According to HSE06 hybrid DFT, MgMnGaO4 [P4122] has an electronic dielectric constant of 3.92, a refraction index of 1.98, an optical anisotropy Δn of 0.138, a below-gap reflectance of 0.108 and an electronic polarisability of 8.53 Å³ per formula unit. At the r2SCAN and r2SCAN+rVV10 level, Na(H3PO4)(HSO4) [P21] shows an electronic dielectric constant of 2.28, a lattice contribution to the permittivity ε_latt of 2.75, a refraction index of 1.51, an optical anisotropy Δn of 0.048, a below-gap reflectance of 0.041 and an electronic polarisability of 11.0 Å³ per formula unit. According to r2SCAN meta-GGA, CaGeF6 [Fm-3m] (remark: has imaginary modes) has an electronic dielectric constant of 1.84, a refraction index of 1.36, an optical anisotropy Δn of 0.000, a below-gap reflectance of 0.023, an electronic polarisability of 6.89 Å³ per formula unit and a highest longitudinal-optic (LO) polar mode frequency of 692 cm⁻¹. At the r2SCAN meta-GGA level, Sr4LaO(BO3)3 [Cm] shows an electronic dielectric constant of 3.00, a lattice contribution to the permittivity ε_latt of 7.44, a refraction index of 1.73, an optical anisotropy Δn of 0.029, a below-gap reflectance of 0.072 and an electronic polarisability of 25.0 Å³ per formula unit. According to HSE06 hybrid DFT, AlVO4 [I-4] has an electronic dielectric constant of 2.39, a refraction index of 1.55, an optical anisotropy Δn of 0.002, a below-gap reflectance of 0.046 and an electronic polarisability of 9.24 Å³ per formula unit. At the r2SCAN and HSE06 level, Ba2CuWO6 [I4/mmm] shows an electronic dielectric constant of 4.56, a lattice contribution to the permittivity ε_latt of 18.3, a refraction index of 2.13, an optical anisotropy Δn of 0.118, a below-gap reflectance of 0.131 and an electronic polarisability of 17.5 Å³ per formula unit. According to HSE06 hybrid DFT, Na3SmBr6 [R-3] has an electronic dielectric constant of 2.89, a refraction index of 1.70, an optical anisotropy Δn of 0.043, a below-gap reflectance of 0.067 and an electronic polarisability of 28.6 Å³ per formula unit. At the HSE06 hybrid DFT level, antifluorite Rb2O shows an electronic dielectric constant of 2.97, a refraction index of 1.72, an optical anisotropy Δn of 0.000, a below-gap reflectance of 0.071 and an electronic polarisability of 7.09 Å³ per formula unit. At the HSE06 hybrid DFT level, C18H16MnN5O4 [P-1] shows an electronic dielectric constant of 3.11, a refraction index of 1.76, an optical anisotropy Δn of 0.317, a below-gap reflectance of 0.076 and an electronic polarisability of 40.4 Å³ per formula unit. At the HSE06 hybrid DFT level, Ba2Zr3O8 [C2/m] shows an electronic dielectric constant of 3.52, a refraction index of 1.88, an optical anisotropy Δn of 0.128, a below-gap reflectance of 0.093 and an electronic polarisability of 23.6 Å³ per formula unit. At the HSE06 hybrid DFT level, CsK2CoO2 [I4/mmm] shows an electronic dielectric constant of 3.56, a refraction index of 1.89, an optical anisotropy Δn of 0.167, a below-gap reflectance of 0.094 and an electronic polarisability of 14.8 Å³ per formula unit. At the HSE06 hybrid DFT level, Cu3Ta7O19 [P63/m] shows an electronic dielectric constant of 5.22, a refraction index of 2.28, an optical anisotropy Δn of 0.046, a below-gap reflectance of 0.153 and an electronic polarisability of 47.4 Å³ per formula unit.